Calculated properties

At the SCAN level, InAl2SbAs2 (space group P3m1) shows a hole mass (harmonic mean over directions) of 0.159 m_e.
At the r²SCAN+rVV10 level, Sc2GeO5 (space group C2/c) (-1% strain applied along the [010] axis) (remark: doubtful) shows a hole mass (harmonic mean over directions) of 2.838 m_e.
At the GGA-PBEsol level, MoMnCl5 (space group C2/c) (remark: doubtful) shows a hole mass (harmonic mean over directions) of 1.713 m_e.
At the BLYP level, Cu2ScAlO4 (space group R-3m) (1 + 1 superlattice) (remark: doubtful) shows a hole mass (harmonic mean over directions) of 2.420 m_e.
According to r²SCAN, Cu3NbS3Se (space group R3m) has a hole mass (harmonic mean over directions) of 0.741 m_e.
According to DFT-LDA, SnPt2S4Se2 (space group P3m1) has a hole mass (harmonic mean over directions) of 1.253 m_e.
At the GGA-PBEsol level, Ba3CaHf2Se8 (space group P-3m1) shows a hole mass (harmonic mean over directions) of 0.652 m_e.
According to WC, In2AlGaS4 (space group C2) (remark: doubtful: the gap is so narrow that the bands may be inverted) has a hole mass (harmonic mean over directions) of 0.446 m_e.
At the PBEsol+D3(BJ) level, CsPSO2 (space group Immm) (remark: doubtful: it relaxed to a cell whose proportions differ from the given one's by over 8%) shows a hole mass (harmonic mean over directions) of 1.831 m_e and an energy of mixing from CsPS3 and CsPO3 in the Immm structure of 75.25 meV/atom.
At the PBEsol+U level, CuIrS2 (space group P2_1/m) (remark: doubtful) shows a hole mass (harmonic mean over directions) of 0.796 m_e.
At the WC level, ScInN2 (space group P3m1) (-2.4% strain applied along the [0001] axis) shows a hole mass (harmonic mean over directions) of 0.575 m_e.
According to r²SCAN, KNa3I4 (space group Cmmm) has a hole mass (harmonic mean over directions) of 0.921 m_e.
At the r²SCAN level, MgCdZn2Te2Se2 (space group C2) shows a hole mass (harmonic mean over directions) of 0.337 m_e, a highest zone-centre vibration of the computed cell of 291.6 cm⁻¹ and an energy of mixing from MgCdZn2Te4 and MgCdZn2Se4 in the I-42m structure of 11.63 meV/atom.
According to GGA-PBEsol, anticotunnite dilithium oxide (-1.5% strain applied along the [001] axis) has a hole mass (harmonic mean over directions) of 1.507 m_e, an energy relative to the unstrained cell of 0.989 meV/atom and a uniaxial stress, positive in tension of -2.089 GPa.
According to N12, In4AlP4Sb (space group Imm2) (remark: doubtful) has a hole mass (harmonic mean over directions) of 0.143 m_e.
According to GGA-PBEsol, Mg2AlNO2 (space group Cmc2_1) (remark: doubtful) has a hole mass (harmonic mean over directions) of 4.726 m_e.